LDA run on LiAlSi (space group F-43m, No. 216) finished: volume of the conventional unit cell (12 atoms) = 200.8 Å³, volume per atom = 16.74 Å³
PET-OMat-S+D3(BJ) (machine-learned potential) run on CdSiBi2 (space group I-42d) finished: cell volume = 538.0 Å³, number of atoms in the cell = 16
r²SCAN+rVV10 run on vacancy-ordered double perovskite Rb2TeCl6 finished: volume of the conventional unit cell = 1045 Å³, number of atoms in the cell = 36
r²SCAN run on Zr2TiNiPd3As4 (space group Pm, No. 6) finished: cell volume V (Z = 1) = 189.8 Å³
PBE run on PbSi3C4 (space group P3m1, No. 156) finished: unit cell volume = 98.69 Å³, number of formula units Z = 1, volume per atom = 12.34 Å³
r²SCAN run on HfMnSi (space group Pnma, No. 62) finished: volume of the unit cell (12 atoms) = 187.6 Å³
r²SCAN run on LiCaVO4 (space group P1, No. 1) finished: cell volume V = 172.2 Å³, number of atoms in the cell = 14
revPBE+D3 run on yellow-phase CsSnI3 (space group Pnma, No. 62) finished: conventional cell volume (20 atoms) = 875.4 Å³
PBE run on Hf2Si6C5Ge3 (space group P3m1, No. 156) finished: volume of the unit cell (Z = 1) = 234.7 Å³, volume per atom = 14.67 Å³
PBEsol run on Heusler Fe2TiGe finished: volume of the unit cell = 186.4 Å³, number of atoms in the cell = 16, volume per atom = 11.65 Å³
r²SCAN+rVV10 run on Bi2Te2S (space group R-3m, No. 166) finished: unit cell volume (hexagonal axes) = 479.0 Å³, number of formula units Z = 3, volume per atom = 31.93 Å³
PBEsol run on Ti2SiWC4 (space group P3m1, No. 156) finished: volume of the unit cell (8 atoms) = 97.21 Å³, volume per atom = 12.15 Å³